rVV10 gives a 2D sheet of As2OS2 [P1, #1] (thickness 1 layer) a cleavage energy Ecl of 0.39 J/m2.

rVV10 gives a 2D sheet of RhMn3Te8 [R-3m, #166] (thickness 1 layer) a cleavage energy Ecl of 0.47 J/m2.